First-principles data

| Compound | Space group | System | Functional | Result |
|---|---|---|---|---|
| hexagonal In2O7Zn4 | P6_3/mmc, No. 194 | free carriers (electrons) | r²SCAN + spin-orbit coupling | absolute Seebeck coefficient S(T = 900 K) at doping level N = 1e+18 cm⁻³ -418 μV K⁻¹; absolute Seebeck coefficient S(T = 900 K) at doping level N = 1e+19 cm⁻³ -225 μV K⁻¹ |
| cubic AlBa2O6Ta | Fm-3m, No. 225 | neutral interstitial hydrogen (H_i), 40-atom cell, from the pure elements | DFT-PBEsol | defect formation enthalpy ΔH_f 2.5 eV |